At the r²SCAN+rVV10 level, IrO(Se2O5)(SeO3) (space group Cc) shows an in-plane hole effective mass m*h,∥ of 4.2 m_e, a valence-band density-of-states effective mass of 7.0 m_e, a 300 K effective density of valence-band states NV of 4.6e+20 cm^-3, a separation of the two highest valence bands in the VBM spin channel of 0.00 eV and a separation of the valence-band edges of the two spin channels of 0.03 eV.